Simulation summary

Crystal & Symmetry & Method & Remark & Result \\
\hline
tetragonal AgAlSiO$_4$ & I-4 & r²SCAN & - & unit cell volume 573.5 Å³; number of formula units Z 6 \\
cubic Co-Au-Ga compound Co$_{15}$AuGa$_{16}$ & Fm-3m & r²SCAN & - & cell volume 1537 Å³; number of atoms in the cell 128; volume per atom 12.01 Å³ \\
MgCdPt4Ga2 & Cmmm & r²SCAN & - & unit cell volume 247.0 Å³; number of formula units Z 2 \\
rhombohedral AuCoO$_2$ (gold cobalt oxide) & R-3m & PBEsol & - & unit cell volume (hexagonal axes, 12 atoms) 129.4 Å³ \\
monoclinic Yb$_2$RhIrO$_6$ (ytterbium rhodium iridium oxide) & C2/m & r²SCAN & - & volume of the unit cell 221.4 Å³; number of formula units Z 2 \\
GeCSi6 & R3 & GFN1-xTB (tight binding) & - & cell volume V (hexagonal axes, Z = 3) 422.9 Å³ \\
orthorhombic Mn-Fe-Co-Ni compound MnFe$_5$CoNi & Immm & PBEsol & - & conventional cell volume (Z = 2) 175.5 Å³ \\
rhombohedral Hg$_2$Zn$_3$S$_2$Se$_3$ & R3m & PET-OMAD-S (machine-learned potential) & - & cell volume V (hexagonal axes) 704.1 Å³; number of atoms in the cell 30; volume per atom 23.47 Å³ \\
MgCd3Mn4O8 & P3m1 & CHGNet 0.3.0 (machine-learned potential) & not the ground state & cell volume 240.0 Å³; number of formula units Z 1; volume per atom 15.00 Å³ \\
cubic Cd$_3$MnSe$_4$ (cadmium manganese selenide) & P-43m & r2SCAN+rVV10 & - & unit cell volume 219.8 Å³; number of formula units Z 1 \\
orthorhombic Si$_2$(CN$_2$)N$_2$ & Aea2 & r2SCAN+rVV10 & - & cell volume V 366.2 Å³; number of atoms in the cell 28 \\
orthorhombic Ta-Hf-Al compound Ta$_2$HfAl$_9$ & Fmmm & optB88-vdW & - & unit-cell volume 785.6 Å³; number of atoms in the cell 48; volume per atom 16.37 Å³ \\
tetragonal Ca$_3$Hf$_3$Si$_2$C$_2$ & P-4m2 & PBEsol & - & cell volume 189.1 Å³; number of atoms in the cell 10 \\
rhombohedral RbIn$_2$PuI$_6$ (rubidium indium plutonium iodide) & R3 & r2SCAN+rVV10 & - & unit cell volume (hexagonal axes, 30 atoms) 1400 Å³ \\
orthorhombic PaAlKN₃ & #63 & r²SCAN & - & unit-cell volume (24 atoms) 424.3 Å³ \\
trigonal Li$_3$O (lithium oxide) & P-31m & r2SCAN+SOC & - & unit cell volume (8 atoms) 117.9 Å³; volume per atom 14.74 Å³ \\
Ca2ScO3 & Immm & vdW-DF-cx & - & unit cell volume (12 atoms) 149.2 Å³ \\
rhombohedral RbIrSe$_2$ (rubidium iridium selenide) & R-3m & r2SCAN+rVV10 & - & unit cell volume (hexagonal axes, Z = 3) 285.6 Å³; volume per atom 23.80 Å³ \\
tetragonal Y-Pd-Cu-Ga compound Y$_2$PdCu$_3$Ga$_4$ & P-4m2 & HSE06 & - & conventional cell volume (10 atoms) 174.2 Å³ \\
perovskite TbRhO$_3$ & - & r2SCAN+rVV10 & - & unit cell volume 227.0 Å³; number of formula units Z 4 \\
tetragonal CdHgSe$_2$ (cadmium mercury selenide) & P-4m2 & RPBE & - & unit cell volume 126.0 Å³; number of formula units Z 1 \\
rhombohedral NaLiTaNbO$_6$ & R3 & SevenNet-l3i5 (machine-learned potential) & - & unit cell volume (hexagonal axes) 354.3 Å³; number of atoms in the cell 30; volume per atom 11.81 Å³ \\
orthorhombic ordered AlP$_{0.25}$As$_{0.75}$ & Amm2 & WC & - & volume of the unit cell 356.7 Å³; number of atoms in the cell 16 \\
gallium phosphide (GaP) & - & PET-OMAD-S (machine-learned potential) & - & unit cell volume 160.9 Å³; number of formula units Z 4 \\
trigonal MnNiPdSe$_6$ (manganese nickel palladium selenide) & P312 & rVV10 & not the ground state & unit cell volume 183.5 Å³; number of atoms in the cell 9 \\
Sn3O4 & P21/c & LDA & - & volume of the conventional unit cell (Z = 2) 218.0 Å³; volume per atom 15.57 Å³ \\
Ta4Ni4GeSi3 & Pm & r²SCAN & - & unit cell volume (12 atoms) 161.2 Å³ \\
orthorhombic Zr$_3$Ta$_5$N$_8$ (zirconium tantalum nitride) & Amm2 & PBEsol & - & cell volume V 348.0 Å³; number of atoms in the cell 32 \\
tetragonal Nb-W compound Nb$_3$W & P4/mmm & SevenNet-l3i5 (machine-learned potential) & - & unit cell volume 71.25 Å³; number of atoms in the cell 4 \\
orthorhombic In-Ga-Bi compound InGaBi$_2$ & Ama2 & PBEsol & - & unit cell volume 1106 Å³; number of formula units Z 8; volume per atom 34.56 Å³ \\
monoclinic MgAuO$_2$ (magnesium gold oxide) & C2/m & MACE-MPA-0 (machine-learned potential) & - & unit cell volume (Z = 4) 197.4 Å³ \\
tetragonal gallium antimonide (GaSb) & I-4m2 & r²SCAN & - & unit cell volume (4 atoms) 93.63 Å³ \\